| Crystal | Symmetry | Theory | Cell volume V [Å³] | Number of formula units Z |
|---|---|---|---|---|
| PdCu2 | I4/mmm | r²SCAN | 75.78 | 2 |